First-principles data

Compound; Space group; System; Method; Remark; Result
Rb₂HgSe₂; C2/m, no. 12; lattice parameters set to Cs₂HgSe₂ values; DFT-PBEsol; -; hole eff. mass (directional harmonic avg.) 1.104 m0
W2RhPt3; C2; -; the Boltzmann equation for a metal (r2SCAN, scaled by Ziman's formula, with PBEsol's spin-orbit correction); -; electrical resistivity due to phonon scattering at 77 K in the Ziman approximation, using r2SCAN with any correction for spin-orbit interaction 2.17 μΩ cm
Pm-3m PrCd(111) on P-3m1 HfS2(0001); -; -; r2SCAN+rVV10; this method failed a lab check: work of separation; work of separation W_sep 1.53 J m⁻²
Sc4FeCo3; I4/mmm; (100) surface, 4.3 Å film; hybrid DFT (HSE06); doubtful: it includes the strain energy of another functional's geometry; surface formation energy 1.09 J m⁻²
LaAu2Al3; P6/mmm; -; DFT (r2SCAN); -; "imaginary part of the interband dielectric function at 3 eV 11; imaginary part of the interband dielectric function at 5 eV 7.1"
AgBiMo₂O₈; I-4, no. 82; -; DFT (r2SCAN); signs depend on the cell's orientation; "piezoelectric polarisation per unit strain, e14 -0.44 C/m²; piezoelectric polarisation per unit strain, e15 -0.06 C/m²; piezoelectric polarisation per unit strain, e31 1.78 C/m²; piezoelectric polarisation per unit strain, e36 0.10 C/m²"
MnH2S2; C2/m; -; r2SCAN+rVV10; -; largest sphere-integrated spin magnetisation 2.92 μB
brannerite-type ZnV₂O₆; C2/m, no. 12; Zn antisite on the vanadium site, defect formation energy minimized over growth conditions; r2SCAN with HSE06 band edges; further charges may be stable; "formation energy in the +1 charge state with the Fermi level at the valence band maximum 3.78 eV; formation energy in the 0 charge state with the Fermi level at the valence band maximum 4.26 eV; formation energy in the -1 charge state with the Fermi level at the valence band maximum 6.42 eV; formation energy in the -2 charge state with the Fermi level at the valence band maximum 8.46 eV; formation energy in the -3 charge state with the Fermi level at the valence band maximum 10.53 eV"
Pr2Zr3O8Br2; Pbcn; -; DFT (r2SCAN); -; E_form -3.40 eV/atom
NbV₃Ga₂; C2/m, no. 12; -; DFT (r2SCAN); -; "Nb 4d partial density of states at the Fermi level per eV per Nb atom 0.52; V 3d partial density of states at the Fermi level per eV per V atom 0.81; Ga 4s partial density of states at the Fermi level per eV per Ga atom 0.011; Ga 4p partial density of states at the Fermi level per eV per Ga atom 0.098"
La₆IrCl₁₁; C2/m, no. 12; -; DFT (r2SCAN); -; r2SCAN band gap without spin-orbit coupling 0.82 eV
AgAsS; Pnma, no. 62; -; hybrid DFT (HSE06); -; calculated electronic band gap 0.61 eV
Ni₃Sn; Pmmn, no. 59; -; DFT (r2SCAN); -; "optical absorption per unit volume of a small spherical particle in water between 400 and 700 nm 25 μm²/μm³; optical absorption per unit volume of a small spherical particle in water between 700 and 1350 nm 5.1 μm²/μm³"
Zr2Cd; I4/mmm; -; DFT (r2SCAN); -; "Δa/a (%) per 1% ΔV/V 0.36; % change in c per 1% change in cell volume 0.27"
Fm-3m SrTe(100) on F-43m SiC(100); -; -; r2SCAN+rVV10 with HSE06 band edges; -; "barrier height for holes going from SrTe to SiC -0.294 eV; barrier height for electrons going from SiC to SrTe -0.320 eV"
ordered Na₃InAs₁.₅P₀.₅; Cm, no. 8; -; PET-OMat-S (machine-learned potential); -; lowest optical-branch frequency at the BZ center (negative for an imaginary mode) -34.85 cm^-1